Calculated properties

When Zn2Si2AsP3 in Pc, monoclinic is calculated with r²SCANh, the conventional cell volume (16 atoms) is 312.0 Å³. When CsKPdC2 in P3m1, trigonal is calculated with r²SCAN, the conventional cell volume is 135.2 Å³, the number of formula units Z is 1 and the volume per atom is 27.03 Å³. We ran r²SCAN+D3(BJ)+SOC on Cu3Ge in Pm-3m, cubic and found that its conventional cell volume is 48.33 Å³ and its number of formula units Z is 1. We ran PBEsol on Cs2AuCl4 in I4/mmm, tetragonal and found that its conventional cell volume is 445.5 Å³, its number of formula units Z is 2 and its volume per atom is 31.82 Å³. We ran PET-OMat-S (machine-learned potential) on YNiC2 in Amm2, orthorhombic and found that its conventional cell volume is 97.49 Å³, its number of formula units Z is 2 and its volume per atom is 12.19 Å³. We ran PBEsol on KMnTe2 in I-4m2, tetragonal and found that its conventional cell volume (8 atoms) is 251.0 Å³. We ran r²SCAN on TaRe2Al in Fm-3m, cubic and found that its conventional cell volume is 244.0 Å³ and its number of formula units Z is 4. When Mg3Bi2 in Pn-3m, cubic is calculated with SevenNet-0 (machine-learned potential), the conventional cell volume (Z = 2) is 323.4 Å³ and the volume per atom is 32.34 Å³. When In3GaPSb3 in Pmm2, orthorhombic is calculated with r²SCAN, the conventional cell volume (8 atoms) is 248.4 Å³. When Mn2Fe6S11 in C2, monoclinic is calculated with r²SCAN, the conventional cell volume is 798.8 Å³ and the number of atoms in the cell is 38. We ran PBE on Cs2PdCl4 in P4/mmm, tetragonal and found that its conventional cell volume is 275.7 Å³ and its number of atoms in the cell is 7. We ran HSE06 on Pt6AuAs in Fm-3m, cubic and found that its conventional cell volume (Z = 4) is 497.8 Å³ and its volume per atom is 15.55 Å³. When Hf2NbGa in P4/mmm, tetragonal is calculated with rSCAN, the conventional cell volume (4 atoms) is 75.92 Å³ and the volume per atom is 18.98 Å³. When eta-AuSn4 in Ccce, orthorhombic is calculated with vdW-DF-cx, the conventional cell volume is 502.0 Å³ and the number of formula units Z is 4. We ran r²SCAN on Al4BSb5 in Imm2, orthorhombic and found that its conventional cell volume is 540.1 Å³ and its number of atoms in the cell is 20. We ran r²SCAN+D4 on Sb2AsSe in Cm, monoclinic and found that its conventional cell volume (8 atoms) is 209.2 Å³.